* CdCuMg2S4 (R3m): SG4 unit cell volume (hexagonal axes, 24 atoms) 407.6 Å³
* GeMg3Rh3 (R-3m): LAK unit cell volume (hexagonal axes) 347.1 Å³, number of atoms in the cell 21
* rock-salt FLi: SCAN unit cell volume 63.36 Å³, number of atoms in the cell 8
* Ga2N5Sc3 (C2/m): mBEEF unit cell volume 214.8 Å³, number of formula units Z 2
* AlLiS2 (I-42d): r2SCAN+rVV10 unit cell volume 313.0 Å³, number of atoms in the cell 16, volume per atom 19.56 Å³
* PdPt3Ag2S6 (C2/m): HSE unit cell volume (24 atoms) 457.0 Å³
* O8P2Pb3 (C2/c): r2SCANh unit cell volume 792.5 Å³, number of formula units Z 4
* Se3SnZn2 (Immm): MACE-MPA-0 (machine-learned potential) unit cell volume 265.0 Å³, number of formula units Z 2
* BaTb2PdO5 (P4/mbm): SevenNet-l3i5 (machine-learned potential) unit cell volume 259.4 Å³, number of formula units Z 2
* HfO2 (Pbcn): r²SCAN unit cell volume (36 atoms) 449.3 Å³, volume per atom 12.48 Å³
* Ga6IrTeSe (P-62c): r²SCAN unit cell volume 362.3 Å³, number of atoms in the cell 18
* ordered SnS0.2Se0.4Te0.4 (R3m): LDA unit cell volume (hexagonal axes) 808.2 Å³, number of atoms in the cell 30